PtSSi (Pca2_1) by r2SCAN + SOC => intrinsic electron or hole concentration at 900 K 1.7e+16 per cm³